Simulation summary

crystal & symmetry & functional & result \\
\hline
ZrTi3Te8 & R-3m & r²SCAN+D3(BJ) & unit cell volume (hexagonal axes) 1043 Å³; number of formula units Z 3; volume per atom 28.98 Å³ \\
Li2H4O2BrI & Pmm2 & PBEsol & cell volume 137.1 Å³; number of formula units Z 1; volume per atom 13.71 Å³ \\
La2PdCuO6 & R-3 & PBEsol & conventional cell volume (hexagonal axes, 30 atoms) 361.4 Å³; volume per atom 12.05 Å³ \\
Sc2RuGa & P4/mmm & r2SCAN & unit cell volume (Z = 1) 70.12 Å³; volume per atom 17.53 Å³ \\